Computed values

Q: What does DFT-r2SCAN give for Na2Ca2ReO6 (C2/m)?
A: The formation energy from the elements is -2.3 eV atom⁻¹.

Q: What does DFT-r2SCAN give for CaSF (Cmce) (at 600 K)?
A: The phonon frequency at which cumulative κ_lat reaches 50% of the total is 85 1/cm and the phonon frequency at which cumulative κ_lat reaches 90% of the total is 199 1/cm.

Q: What does r²SCAN + spin-orbit coupling give for conduction electrons in calcium metaniobate (C2/m)?
A: The largest ratio of power factor to scattering time at 300 K is 8.0 ×10¹⁰ W/(m K² s), the largest ratio of power factor to scattering time at 600 K is 27 ×10¹⁰ W/(m K² s) and the largest ratio of power factor to scattering time at 900 K is 38 ×10¹⁰ W/(m K² s).

Q: What does DFT-PBEsol give for Ga2AlP2Sb (P3m1) (at 3 GPa)?
A: The minimum optical phonon frequency ω_min at the Γ point (imaginary modes negative) is 46.03 1/cm, the directionally averaged lattice thermal conductivity κL at 300 K is 18.61 W/mK, the κL perpendicular to c at 300 K is 21.93 W/mK, the lattice thermal conductivity parallel to c (300 K) is 11.96 W/mK and the isotopically pure lattice thermal conductivity κ_pure at 300 K, averaged over x, y and z is 18.92 W/mK.

Task: estimate the DFT-r2SCAN result for MgPd2Si (Cmcm) (remark: metallic, and in good metals electrons carry most of the heat).
Answer: bulk/shear modulus ratio 2.39, P-wave velocity VP 5.10 km/s, S-wave velocity VS 2.64 km/s, mean sound velocity vm 2.96 km/s, Debye temperature 355 K and lower limit of lattice thermal conductivity 0.94 W/mK

Q: What does HSE12 give for Sn4C2TeSe (P-6m2)?
A: The density of states within about 0.2 eV of the Fermi energy is 0.281 states/eV per atom.

Q: What does r²SCAN shifted to the HSE06 gap give for CuLa₃S₇Si (P6₃)?
A: The refractive index perpendicular to the c axis at 589 nm is 2.69 and the refractive index for 589 nm light polarised parallel to the c-axis is 2.59.

Task: estimate the DFT-PBEsol result for Cu₂La₂Sn (Immm).
Answer: density of states within about 0.2 eV of the Fermi energy 0.769 states/eV per atom, G_Hill 29.38 GPa, polycrystalline Young's modulus (Hill) 77.69 GPa, unscreened plasma energy averaged over polarisation directions 3.313 eV, orientation-averaged ρλ product 17.83 10⁻¹⁶ Ω m² and VRH Poisson's ratio 0.322